Rb2TlAg2Br7 (I4/mmm) by r2SCAN+rVV10 → interband part of Im ε(ω) at a photon energy of 0.5 eV 5.6, interband part of Im ε(ω) at a photon energy of 0.75 eV 6.1, interband part of Im ε(ω) at a photon energy of 1 eV 7.2, interband part of Im ε(ω) at a photon energy of 1.25 eV 5.8, interband part of Im ε(ω) at a photon energy of 1.5 eV 2.7, interband part of Im ε(ω) at a photon energy of 2 eV 0.90
tetragonal Mn2NpSi2 (I4/mmm) by r²SCAN → interband part of Im ε(ω) at a photon energy of 3 eV 12, interband part of Im ε(ω) at a photon energy of 5 eV 8.7
tetragonal GaMn6CrN2 (P4/mmm) by r²SCAN → interband part of Im ε(ω) at a photon energy of 0.5 eV 35, interband part of Im ε(ω) at a photon energy of 0.75 eV 24, interband part of Im ε(ω) at a photon energy of 1 eV 21, interband part of Im ε(ω) at a photon energy of 1.25 eV 18, interband part of Im ε(ω) at a photon energy of 1.5 eV 16, interband part of Im ε(ω) at a photon energy of 2 eV 14
orthorhombic Ga2Ta5Sb (Fmmm) by r²SCAN → interband part of Im ε(ω) at a photon energy of 3 eV 17, interband part of Im ε(ω) at a photon energy of 5 eV 11
PrNi2 (Fd-3m) by r²SCAN → interband part of Im ε(ω) at a photon energy of 3 eV 18, interband part of Im ε(ω) at a photon energy of 5 eV 7.1
Y3Pd7Si4 (C2/m) by r²SCAN → interband part of Im ε(ω) at a photon energy of 0.5 eV 73, interband part of Im ε(ω) at a photon energy of 0.75 eV 59, interband part of Im ε(ω) at a photon energy of 1 eV 35, interband part of Im ε(ω) at a photon energy of 1.25 eV 24, interband part of Im ε(ω) at a photon energy of 1.5 eV 20, interband part of Im ε(ω) at a photon energy of 2 eV 16
orthorhombic GaMg6Si (Amm2) by r²SCAN → interband part of Im ε(ω) at a photon energy of 0.5 eV 82, interband part of Im ε(ω) at a photon energy of 0.75 eV 58, interband part of Im ε(ω) at a photon energy of 1 eV 48, interband part of Im ε(ω) at a photon energy of 1.25 eV 46, interband part of Im ε(ω) at a photon energy of 1.5 eV 37, interband part of Im ε(ω) at a photon energy of 2 eV 27
cubic WV4Nb (F-43m) by r²SCAN → interband part of Im ε(ω) at a photon energy of 0.5 eV 44, interband part of Im ε(ω) at a photon energy of 0.75 eV 51, interband part of Im ε(ω) at a photon energy of 1 eV 37, interband part of Im ε(ω) at a photon energy of 1.25 eV 35, interband part of Im ε(ω) at a photon energy of 1.5 eV 41, interband part of Im ε(ω) at a photon energy of 2 eV 44